Ba$_{5}$ScSe$_{6}$ (space group C2/m)
functional: r2SCAN+rVV10
average QTAIM atomic volume of Ba: 28.3 Å3
average QTAIM atomic volume of Sc: 12.6 Å3
average QTAIM atomic volume of Se: 39.4 Å3

ScFe$_{3}$Ge$_{2}$ (space group P6$_{3}$/mmc)
functional: r2SCAN meta-GGA
average QTAIM atomic volume of Sc: 11.7 Å3
average QTAIM atomic volume of Fe: 12.5 Å3
average QTAIM atomic volume of Ge: 19.6 Å3

DyWO4Cl (space group C2/m)
functional: r2SCAN meta-GGA
average QTAIM atomic volume of Dy: 13.4 Å3
average QTAIM atomic volume of W: 11.4 Å3
average QTAIM atomic volume of O: 16.0 Å3
average QTAIM atomic volume of Cl: 30.7 Å3

BaAg$_{2}$BSe$_{4}$ (space group I$\bar{4}$2m)
functional: r2SCAN meta-GGA
average QTAIM atomic volume of Ag: 22.1 Å3
average QTAIM atomic volume of Ba: 25.9 Å3
average QTAIM atomic volume of B: 6.6 Å3
average QTAIM atomic volume of Se: 28.0 Å3

Sc$_{2}$Te$_{3}$ (space group C2/m)
functional: r2SCAN+rVV10
average QTAIM atomic volume of Sc: 11.7 Å3
average QTAIM atomic volume of Te: 41.6 Å3

V$_{6}$CoPt (space group Pm$\bar{3}$)
functional: r2SCAN meta-GGA
average QTAIM atomic volume of V: 11.0 Å3
average QTAIM atomic volume of Co: 16.4 Å3
average QTAIM atomic volume of Pt: 21.9 Å3

MgSnGeCl6 (space group P42nm)
functional: r2SCAN+rVV10
average QTAIM atomic volume of Mg: 5.6 Å3
average QTAIM atomic volume of Sn: 21.9 Å3
average QTAIM atomic volume of Ge: 16.6 Å3
average QTAIM atomic volume of Cl: 31.8 Å3

Ag$_{2}$MgSnSe$_{4}$ (space group I$\bar{4}$2m)
functional: r2SCAN+rVV10
average QTAIM atomic volume of Ag: 23.7 Å3
average QTAIM atomic volume of Mg: 7.1 Å3
average QTAIM atomic volume of Sn: 21.6 Å3
average QTAIM atomic volume of Se: 34.9 Å3

MnSn(PO$_{4}$)$_{2}$ (space group P2$_{1}$/m)
functional: r2SCAN+U
average QTAIM atomic volume of Mn: 10.4 Å3
average QTAIM atomic volume of Sn: 10.2 Å3
average QTAIM atomic volume of P: 2.8 Å3
average QTAIM atomic volume of O: 15.3 Å3

LaMgPt$_{2}$Zn$_{2}$ (space group P$\bar{3}$m1)
functional: r2SCAN meta-GGA
average QTAIM atomic volume of La: 21.9 Å3
average QTAIM atomic volume of Mg: 5.8 Å3
average QTAIM atomic volume of Pt: 28.5 Å3
average QTAIM atomic volume of Zn: 15.4 Å3

Ba$_{5}$PdO (space group C2/c)
functional: r2SCAN meta-GGA
average QTAIM atomic volume of Ba: 56.0 Å3
average QTAIM atomic volume of Pd: 53.3 Å3
average QTAIM atomic volume of O: 20.2 Å3

Rb$_{3}$TiBr$_{7}$ (space group Cm)
functional: r2SCAN+rVV10
average QTAIM atomic volume of Rb: 29.4 Å3
average QTAIM atomic volume of Ti: 9.2 Å3
average QTAIM atomic volume of Br: 38.9 Å3